First-principles data

the titanium zirconium molybdenum sulfide Ti2ZrMoS8 (space group P2/m) was studied in r²SCAN+rVV10 (remark: doubtful), where its compression modulus equals 39 GPa.
SrPd2(111) grown on copper aluminum disulfide (103) was studied in r²SCAN+rVV10, where its closest atomic contact across the interface equals 2.30 Å and its interface dipole potential equals -2.72 eV.
N-type conduction in Ca4SbAsO (space group I4mm) was studied in HSE06 with spin–orbit coupling, where its Seebeck coefficient (1e+18 cm⁻³ doping, 900 K) equals -511 μV/K, its Seebeck coefficient (1e+19 cm⁻³ doping, 900 K) equals -316 μV/K and its Seebeck coefficient (1e+20 cm⁻³ doping, 900 K) equals -148 μV/K.
A dilute Ti solute on W's site in W2C (space group Pbcn) was studied in r2SCAN meta-GGA, where its solution energy at the solubility limit equals -0.25 eV and its volume change equals -0.2 Å³ per solute atom.